| crystal | symmetry | method | result |
|---|---|---|---|
| Al₄MnHgSe₈ | P4̄ | r²SCAN+rVV10 | average QTAIM atomic volume of Hg 25.5 Å³; average QTAIM atomic volume of Mn 15.3 Å³; average QTAIM atomic volume of Al 6.3 Å³; average QTAIM atomic volume of Se 35.7 Å³ |
| ReTm₆O₁₂ | R3̄ | r2SCAN meta-GGA | average QTAIM atomic volume of Tm 12.2 Å³; average QTAIM atomic volume of Re 9.7 Å³; average QTAIM atomic volume of O 13.3 Å³ |
| RhNiO₂ | Pmmm | r²SCAN+U | average QTAIM atomic volume of Ni 10.5 Å³; average QTAIM atomic volume of Rh 13.9 Å³; average QTAIM atomic volume of O 9.3 Å³ |
| GaIr₂Mg | P4/mmm | r2SCAN meta-GGA | average QTAIM atomic volume of Mg 4.5 Å³; average QTAIM atomic volume of Ir 20.6 Å³; average QTAIM atomic volume of Ga 10.4 Å³ |
| UCs₂SeBr₅ | I4mm | r²SCAN+U | average QTAIM atomic volume of Cs 40.2 Å³; average QTAIM atomic volume of U 19.1 Å³; average QTAIM atomic volume of Se 42.1 Å³; average QTAIM atomic volume of Br 40.4 Å³ |
| HfIn₂F₆ | C2/m | r²SCAN+rVV10 | average QTAIM atomic volume of In 29.2 Å³; average QTAIM atomic volume of Hf 9.7 Å³; average QTAIM atomic volume of F 15.8 Å³ |
| BiCrHfO6 | P42nm | r²SCAN+U | average QTAIM atomic volume of Bi 12.6 Å³; average QTAIM atomic volume of Cr 7.9 Å³; average QTAIM atomic volume of Hf 10.0 Å³; average QTAIM atomic volume of O 13.1 Å³ |
| La6MgSn2S14 | P3 | r2SCAN meta-GGA | average QTAIM atomic volume of La 20.9 Å³; average QTAIM atomic volume of Mg 5.7 Å³; average QTAIM atomic volume of Sn 16.7 Å³; average QTAIM atomic volume of S 28.5 Å³ |
| RbYbGaTe3 | Cmcm | r²SCAN+rVV10 | average QTAIM atomic volume of Rb 29.6 Å³; average QTAIM atomic volume of Yb 17.5 Å³; average QTAIM atomic volume of Ga 18.2 Å³; average QTAIM atomic volume of Te 48.1 Å³ |
| CuY₂KS₄ | Cmcm | r2SCAN meta-GGA | average QTAIM atomic volume of K 19.9 Å³; average QTAIM atomic volume of Y 14.5 Å³; average QTAIM atomic volume of Cu 13.5 Å³; average QTAIM atomic volume of S 29.9 Å³ |
| C3H4BN2Cl3 | P-1 | r²SCAN+rVV10 | average QTAIM atomic volume of C 10.1 Å³; average QTAIM atomic volume of H 4.8 Å³; average QTAIM atomic volume of B 2.2 Å³; average QTAIM atomic volume of N 13.0 Å³; average QTAIM atomic volume of Cl 30.5 Å³ |
| IrSc₃O | Pm3̄m | r2SCAN meta-GGA | average QTAIM atomic volume of Sc 10.8 Å³; average QTAIM atomic volume of Ir 35.7 Å³; average QTAIM atomic volume of O 10.9 Å³ |
| PbS₂ | I4/mcm | r2SCAN meta-GGA | average QTAIM atomic volume of Pb 23.6 Å³; average QTAIM atomic volume of S 23.9 Å³ |
| Y2Cu3Ga5 | P-4m2 | r2SCAN meta-GGA | average QTAIM atomic volume of Y 16.2 Å³; average QTAIM atomic volume of Cu 15.8 Å³; average QTAIM atomic volume of Ga 18.5 Å³ |
| Y5Ag4In | P4/mmm | r2SCAN meta-GGA | average QTAIM atomic volume of Y 17.4 Å³; average QTAIM atomic volume of Ag 30.5 Å³; average QTAIM atomic volume of In 34.6 Å³ |
| BiNi₆Sc₁₂ | Im3̄ | r2SCAN meta-GGA | average QTAIM atomic volume of Sc 14.3 Å³; average QTAIM atomic volume of Ni 25.0 Å³; average QTAIM atomic volume of Bi 42.2 Å³ |
| AlPt₉La₂ | Cmmm | r2SCAN meta-GGA | average QTAIM atomic volume of La 19.9 Å³; average QTAIM atomic volume of Pt 19.6 Å³; average QTAIM atomic volume of Al 6.2 Å³ |
| Zn₂HfLa | P4/mmm | r2SCAN meta-GGA | average QTAIM atomic volume of La 24.6 Å³; average QTAIM atomic volume of Hf 17.4 Å³; average QTAIM atomic volume of Zn 21.9 Å³ |
| Fe4Al2C | I41/amd | r2SCAN meta-GGA | average QTAIM atomic volume of Fe 13.6 Å³; average QTAIM atomic volume of Al 8.0 Å³; average QTAIM atomic volume of C 8.8 Å³ |
| Al₁₁V₉Ti₄ | Cmmm | r2SCAN meta-GGA | average QTAIM atomic volume of Ti 12.6 Å³; average QTAIM atomic volume of V 14.3 Å³; average QTAIM atomic volume of Al 16.6 Å³ |
| CrMg₆N₅ | P6₃/mcm | r2SCAN meta-GGA | average QTAIM atomic volume of Mg 5.4 Å³; average QTAIM atomic volume of Cr 17.5 Å³; average QTAIM atomic volume of N 19.6 Å³ |
| Zn₃IrLa₄ | P4/mmm | r2SCAN meta-GGA | average QTAIM atomic volume of La 24.1 Å³; average QTAIM atomic volume of Ir 28.9 Å³; average QTAIM atomic volume of Zn 26.8 Å³ |
| Bi₃O₁₄P₃ | C2 | r2SCAN meta-GGA | average QTAIM atomic volume of Bi 17.8 Å³; average QTAIM atomic volume of P 2.8 Å³; average QTAIM atomic volume of O 15.0 Å³ |
| SnY₆Se₅ | C2/m | r²SCAN+rVV10 | average QTAIM atomic volume of Y 16.3 Å³; average QTAIM atomic volume of Sn 39.0 Å³; average QTAIM atomic volume of Se 32.0 Å³ |
| Zn₂Ag₃Mg₂ | C2/m | r2SCAN meta-GGA | average QTAIM atomic volume of Mg 6.2 Å³; average QTAIM atomic volume of Ag 22.8 Å³; average QTAIM atomic volume of Zn 18.4 Å³ |
| Pt₄Mg₂SrGe₄ | I4̄2m | r2SCAN meta-GGA | average QTAIM atomic volume of Sr 18.5 Å³; average QTAIM atomic volume of Mg 7.0 Å³; average QTAIM atomic volume of Pt 26.9 Å³; average QTAIM atomic volume of Ge 18.8 Å³ |
| CuNiBa₂N | P4/mmm | r2SCAN meta-GGA | average QTAIM atomic volume of Ba 26.6 Å³; average QTAIM atomic volume of Ni 19.3 Å³; average QTAIM atomic volume of Cu 29.0 Å³; average QTAIM atomic volume of N 14.0 Å³ |
| Sn₄AgFe | I4/mcm | r2SCAN meta-GGA | average QTAIM atomic volume of Fe 14.3 Å³; average QTAIM atomic volume of Ag 20.0 Å³; average QTAIM atomic volume of Sn 24.0 Å³ |
| AlCuIBr₃ | P1 | r²SCAN+rVV10 | average QTAIM atomic volume of Cu 16.1 Å³; average QTAIM atomic volume of Al 5.8 Å³; average QTAIM atomic volume of I 45.4 Å³; average QTAIM atomic volume of Br 37.5 Å³ |
| ThMgBa₂Se₅ | Cmc2₁ | r²SCAN+rVV10 | average QTAIM atomic volume of Ba 27.1 Å³; average QTAIM atomic volume of Mg 6.8 Å³; average QTAIM atomic volume of Th 22.2 Å³; average QTAIM atomic volume of Se 37.4 Å³ |
| Dy₂S₃ | Pnma | r2SCAN meta-GGA | average QTAIM atomic volume of Dy 15.3 Å³; average QTAIM atomic volume of S 25.5 Å³ |
| GaBaSb | P3m1 | r²SCAN+rVV10 | average QTAIM atomic volume of Ba 28.9 Å³; average QTAIM atomic volume of Ga 25.4 Å³; average QTAIM atomic volume of Sb 41.1 Å³ |